## a-Ge25Sb5Te53S17
r2SCAN+rVV10 results
remark: a learned potential made the glass
isochoric specific heat capacity from harmonic phonons at 500 K: 0.252 J/g·K
isochoric specific heat capacity from harmonic phonons at 600 K: 0.253 J/g·K

## NiCrP2S6 [#4]
r2SCAN+rVV10 results
remark: the magnetic order is undecided
magnetization M: 0.20 μ_B/atom

## BeZnGe2As4 [I-4]
r²SCAN results
calculated energy band gap: 0.89 eV

## CaSn(PO4)2 [#12], electrons in the conduction band
r2SCAN + SOC results
900 K Seebeck coefficient when doped to 1e+18 carriers per cubic centimeter: -601 uV/K
900 K Seebeck coefficient when doped to 1e+19 carriers per cubic centimeter: -404 uV/K
900 K Seebeck coefficient when doped to 1e+20 carriers per cubic centimeter: -216 uV/K
900 K Seebeck coefficient when doped to 1e+21 carriers per cubic centimeter: -89 uV/K

## Na2Ca2(CO3)3 [Amm2], at 300 K
r²SCAN results
50% thermal conductivity accumulation frequency at 100 nm grain size: 76 cm-1
90% thermal conductivity accumulation frequency at 100 nm grain size: 236 cm-1

## CaF2 [#62]
r²SCAN results
magnetization M: 0.00 μ_B/atom

## SrTlO6I [#149], -1% uniaxial strain along [1-100]
PET-OMAD-S+D3(BJ) (machine-learned potential) results
V/N: 15.2 Å³ per atom

## hexagonal close-packed Lu(0001)/trigonal Ac2O3(0001)
r2SCAN+rVV10 results
remark: this method failed a lab check: work of separation
separation work: 1.54 J/m²

## YBi2ScO6 [#146]
r²SCAN results
remark: signs depend on the cell's orientation
electro-optic coefficient r33: -12.7 pm/V
electro-optic coefficient r13: -11.0 pm/V
electro-optic coefficient r51: -10.2 pm/V
electro-optic coefficient r22: -4.77 pm/V
electro-optic coefficient r41: -1.10 pm/V
electro-optic coefficient r11: -0.99 pm/V

## Y4RuZn3 [#123]
r²SCAN results
mean Bader charge on yttrium atoms: 1.50 e
mean Bader charge on ruthenium atoms: -1.88 e
mean Bader charge on zinc atoms: -1.37 e

## HgNp2I6 [#162]
r2SCAN+rVV10 results
splitting between the top valence band and the next same-spin band: 0.40 eV

## Sr2PdO3 [#71]
r²SCAN results
mean Bader charge on strontium atoms: 1.57 e
mean Bader charge on palladium atoms: 0.73 e
mean Bader charge on oxygen atoms: -1.29 e